compound; symmetry; system; theory; surface energy γ [J m⁻²]
PdGeSeS2; C2/m; (001) surface, ending in S over Ge; r²SCAN+rVV10; 0.2